Calculated properties

| compound | symmetry | method | ω$_{max}$ [1/cm] | highest Γ-point LO phonon wavenumber [1/cm] | average phonon frequency [1/cm] | equivalent Debye temperature for the first phonon frequency moment [K] | maximum phonon gap [1/cm] | zero-point energy (ZPE) [meV/atom] | experiment |
|---|---|---|---|---|---|---|---|---|---|
| Pt$_{2}$SeS | P$\bar{4}$m2 | r²SCAN | 428 | 428 | 207 | 396 | 50 | 38.4 | - |
| calcium ferrite-type MgAl$_{2}$O$_{4}$ | Pnma | r²SCAN | 901 | 901 | 459 | 881 | 0 | 85.4 | MgAl2O4 (Fd-3m): Debye temperature = 862 K (300 K, from elastic constants) |